Calculated properties

Calculations on an indium-for-lead substitution (site 1 of 6) in trigonal Pb6SSe2Te3 (P3m1) (1 in every 18 substituted) with r2SCAN+rVV10 yield a total spin magnetic moment of the cell of 1 Bohr magnetons and a largest local magnetic moment (spin contribution) of 0.242 Bohr magnetons.